According to r2SCAN, against HSE06's band edges, a phosphorus dopant on a sulfur site in monoclinic K3YSc2Se2S4 [C2/m] has a defect's donor level, below the conduction-band bottom of 1.82 eV, a defect's acceptor level, above the valence-band top of 0.97 eV, a defect's deepest level, from the nearer band edge of 0.97 eV, a peak energy of the acceptor's emission of 1.31 eV and a defect's classical barrier to capture of 0.75 eV.